Computed values

| formula | symmetry | functional | Voigt–Reuss–Hill shear modulus [GPa] | Hill Young's modulus EH [GPa] | elastic stiffness c11 [GPa] | elastic stiffness c12 [GPa] | elastic stiffness c13 [GPa] | elastic stiffness c33 [GPa] |
|---|---|---|---|---|---|---|---|---|
| MoCo₂Ga | I4/mmm | PET-OMat-S (machine-learned potential) | 67.82 | 183.4 | 260.0 | 184.5 | 169.7 | 289.7 |